| crystal | space group | functional | remark | net spin moment [μB/atom] |
|---|---|---|---|---|
| Na2InAlSn4 | P21 | DFT-r2SCAN | - | 0.00 |
| tetragonal F4 Nb1 | I4/mmm | r2SCAN+rVV10 | - | 0.00 |
| tetragonal Al3 Co4 Ti1 | I4/mmm | optB88-vdW | - | 0.12 |
| Zr2W3Al | Amm2 | DFT-r2SCAN | - | 0.00 |
| NbCrGe | P-62m | DFT-r2SCAN | - | 0.79 |
| tetragonal Cu2 La1 O4 S2 Sb2 | I4/mmm | r2SCAN+rVV10 | - | 0.00 |
| Gd2Pt4ZnSi3 | P-4m2 | DFT-r2SCAN | - | 0.00 |
| ScMn₂ Laves phase | - | optB86b-vdW | in its own antiferromagnetic order | 0.00 |
| orthorhombic Fe3 Mn5 | Cmmm | DFT-r2SCAN | - | 1.10 |
| orthorhombic Co1 Rb2 S2 | Ibam | r2SCAN+rVV10 | - | 0.00 |
| hexagonal Al2 Mn1 Nb6 | P6̄2m | DFT-r2SCAN | - | 0.06 |
| cubic Li1 Se8 Sn4 | F4̄3m | r2SCAN+rVV10 | - | 0.00 |
| tetragonal Au1 Ba2 Ca1 | P4mm | DFT-r2SCAN | - | 0.00 |
| rhombohedral I8 Na6 Ti1 | R3̄m | r2SCAN+U+rVV10 | - | 0.13 |
| ZnRe2O8 | P-3m1 | r2SCAN+rVV10 | - | 0.00 |
| cryolite-type Na₃FeF₆ | - | r2SCAN+U | - | 0.00 |
| PaAs | Fm-3m | r2SCAN+rVV10 | - | 0.00 |
| tetragonal Co4 Ni1 Si5 | P4/m | PBEsol+SOC | - | 0.05 |
| tetragonal Cr1 In1 Li2 O4 | I4̄m2 | r2SCAN+U | - | 0.00 |
| tetragonal B1 O4 Ta1 | I4₁/a | DFT-HSE06 | - | 0.00 |
| tetragonal Ca1 La1 Mg1 Zn1 | P4mm | DFT-r2SCAN | - | 0.07 |
| monoclinic Co2 Cs1 O18 P6 | C2/m | r2SCAN+U | - | 0.00 |
| monoclinic Al3 Si9 Ti20 | Pm | DFT-r2SCAN | - | 0.00 |
| triclinic Cr2 Mn3 O24 P6 V1 | P1 | r2SCAN+U | - | 0.11 |